Simulation summary

## HfGeTe (P4/nmm, #129)
HSE06 results
calculated band gap: 0.0 eV

## LiLu2AgO4 (lithium lutetium silver oxide) (P-3m1, #164)
HSE06 results
calculated band gap: 4.1 eV

## ordered In0.6Al0.4As0.2Sb0.8 (R3m, #160), +2% biaxial strain in the (10-10) plane, other dimensions held
optB88-vdW results
calculated band gap: 0.0 eV

## RbMgPO4 (Pna2_1, #33)
HSE06 results
calculated band gap: 6.3 eV

## CaMg15In4 (P4/mmm)
r2SCAN results
calculated band gap: 0.0 eV

## PrAuO3 (R-3c), on the lattice of PrCuO3
HSE06 results
calculated band gap: 0.0 eV

## ordered In0.5Al0.5P0.5Sb0.5 (R3m, #160), -2.4% biaxial strain in the (0001) plane
SCAN results
calculated band gap: 0.0 eV

## CuCoAlO4 (copper cobalt aluminum oxide) (P4_122, #91)
HSE06 results
calculated band gap: 2.5 eV

## Cs3NdSb2O6 (P-3m1, #164)
HSE06 results
remark: 4f levels left out
calculated band gap: 3.9 eV

## VSi (vanadium silicide) (Pnma, #62), on the lattice of TiSi
r²SCAN-L results
calculated band gap: 0.0 eV

## stannite Cu2ZnGeSe4 (I-42m), -2% biaxial strain in the (001) plane
PBEsol results
calculated band gap: 0.0 eV
experimental value: unstrained Cu2ZnGeSe4 (tetragonal): band gap = 1.63 eV

## Ga3AsTe3 (Pmn2_1, #31)
HSE06 results
calculated band gap: 0.7 eV

## ordered In0.25Al0.75N (P3m1, #156), at 8 GPa
HSE06 results
calculated band gap: 2.7 eV

## NbGe38Sb7I8 (R3, #146)
HSEsol results
calculated band gap: 1.2 eV

## Mg2CdZn3Te6 (P3m1), +0.8% biaxial strain in the (0001) plane
GW (G₀W₀@HSE06) results
calculated band gap: 2.5 eV

## Mg2BeHg3Te6 (magnesium beryllium mercury telluride) (P3m1, #156)
HSE06 results
calculated band gap: 0.7 eV